Calculations on Mg2CaS3O12 (No. 176) with r²SCAN yield a volume of the conventional unit cell of 439.7 Å³ and a number of atoms in the cell of 36.
With r²SCAN, we obtain for Co2NdCa (No. 160) a volume of the conventional unit cell (hexagonal axes, 12 atoms) of 301.1 Å³ and a volume per atom of 25.09 Å³.
With SCAN, we obtain for BeSO4 (I-4) a unit cell volume of 136.7 Å³ and a number of formula units Z of 2.
With r²SCAN, we obtain for Sc3B5C (No. 38) a unit cell volume (18 atoms) of 173.7 Å³.
Calculations on SiGe3S4Se4 (P1) with LDA yield a volume of the conventional unit cell (12 atoms) of 282.0 Å³.
With revTPSS, we obtain for CdO (R3m) a cell volume (hexagonal axes, 18 atoms) of 300.9 Å³.
Calculations on Hf2ScKO6 (No. 123) with PBE yield a conventional cell volume of 134.7 Å³, a number of atoms in the cell of 10 and a volume per atom of 13.47 Å³.
Calculations on Ga3Al2Bi5 (I-4m2) with optB88-vdW yield a unit cell volume of 667.3 Å³ and a number of formula units Z of 2.